DFT results

Q: What does r2SCAN+rVV10 give for CoSiTe3 (R-3, No. 148)?
A: The net moment per formula unit is 0.00 μB.

Task: estimate the DFT-LDA result for Bh CoPt (P-6m2, No. 187).
Answer: net moment per formula unit 2.19 μB

Task: estimate the r2SCAN+rVV10 result for Sc2Co (I4/mcm, No. 140).
Answer: net moment per formula unit 0.00 μB

Task: estimate the r2SCAN+rVV10 result for LaPd3H (Pm-3m).
Answer: net moment per formula unit 0.00 μB

Q: What does MVS give for Fr2Mn2BrCl5 (Amm2) (remark: not the ground state)?
A: The net moment per formula unit is 10.00 μB.

Task: estimate the r²SCAN result for MgAl2TiO6 (P21, No. 4).
Answer: net moment per formula unit 0.00 μB

Task: estimate the r²SCAN result for Tc3Al (P4/mmm, No. 123).
Answer: net moment per formula unit 0.00 μB

Task: estimate the r²SCAN result for CoAu8 (I4/mmm) (remark: not the ground state; doubtful: the run may have ended in a false, metastable or unconverged electronic or spin state).
Answer: net moment per formula unit 2.15 μB